First-principles data

A germanium self-interstitial (Geᵢ) in monoclinic TiGeO₄ (P2₁/c, no. 14) was studied in r2SCAN with HSE06 band edges (remark: further charges may be stable), where its 0–0 transition energy for hole capture starting from charge state +3 equals 2.94 eV, its Franck–Condon shift for hole capture at charge +3 equals 0.74 eV, its mean phonon energy ħω for hole capture at q = +3 equals 85 meV, its HR factor S, lower limit (h⁺ capture, charge state +3) equals 8.7, its classical nonradiative hole-trapping barrier (defect charge +3 before capture) equals 1.64 eV and its PL band maximum ħω_max for radiative capture of a VBM hole in charge state +3 equals 2.20 eV.

Within r2SCAN with HSE06 band edges, an interstitial hydrogen atom (Hᵢ) in cubic Ba₂ZrTiO₆ (Fm-3m, no. 225) (remark: further charges may be stable) is found to have a 0–0 transition energy for hole capture starting from charge state 0 of 3.70 eV, a Franck–Condon shift for hole capture at charge 0 of 0.75 eV, a mean phonon energy ħω for hole capture at q = 0 of 86 meV, a HR factor S, lower limit (h⁺ capture, charge state 0) of 8.7, a classical nonradiative hole-trapping barrier (defect charge 0 before capture) of 2.88 eV and a PL band maximum ħω_max for radiative capture of a VBM hole in charge state 0 of 2.95 eV.

tetragonal Ca₃NbPd₁₂ (P4/mmm, no. 123) was studied in r²SCAN, where its principal component of the electric field gradient at the niobium site equals -0.66 ×10²¹ V/m², its Nb-site field-gradient asymmetry parameter equals 0.00, its magnitude of the Nb quadrupole coupling constant equals 5.12 MHz and its highest nuclear quadrupole resonance frequency of niobium equals 0.854 MHz.

Within r²SCAN, orthorhombic ScPt₂Si (Cmcm, no. 63) is found to have a Bader volume averaged over Sc sites of 10.2 Å^3, a Bader volume averaged over Pt sites of 21.4 Å^3 and a Bader volume averaged over Si sites of 10.5 Å^3.

Within r2SCAN+rVV10 with HSE06 band edges, I4/mcm Nb5Ge3(110) on F-43m ZnTe(110) (remark: this method failed a lab check: a barrier's change between two metals on one substrate) is found to have a Schottky barrier Φn of 0.97 eV and a Schottky barrier Φp of 1.07 eV.

CrRh7 (Fm-3m) was studied in r2SCAN+SOC, where its spin magnetization equals 0.20 T.

rhombohedral PbTi(BO₃)₂ (R-3, no. 148) was studied in HSE, where its volume equals 11 Å³/atom.

tetragonal K₂CdFeO₄ (I-4, no. 82) was studied in r2SCAN+U, where its calculated direct gap Eg^dir equals 1.38 eV.

Within r²SCAN, tetragonal Zr₂Pt₂AlBi (I-42d, no. 122) is found to have a Fröhlich polaron constant α of conduction electrons of 0.257, an e⁻ polaron binding energy of 6.2 meV, an e⁻ polaron eff. mass of 0.81 mₑ, a hole–LO-phonon Fröhlich coupling αh of 0.422 and a binding energy of the hole polaron of 10 meV.

tetragonal Pb₂Zn₂SeTe₃ (P-4m2, no. 115) (under 3 GPa pressure) was studied in HSE (remark: doubtful: the gap is so narrow that the bands may be crossed or inverted), where its calculated Eg^dir equals 1.283 eV.

Lead incorporated on the lithium sublattice (Pb_{Li}) (site 1 of 2) in monoclinic Li₃HTeO₄ (P2₁/m, no. 11) (1 out of 12) was studied in HSE06+D3(BJ) (remark: doubtful: it includes the strain energy of another functional's geometry), where its substitution energy E_sub equals 5.2 eV.

Within r²SCAN, the (10-12) face of hexagonal GdZnIn (P6₃/mmc, no. 194) (ZnIn-terminated, with 2 Gd beneath) is found to have an electron work function of 3.7 eV.